formula	symmetry	method	unit-cell volume (Z = 1) [Å³]	volume per atom [Å³]
tetragonal Ti3NbCu2	P4/mmm, tetragonal	OFR2	90.69	15.11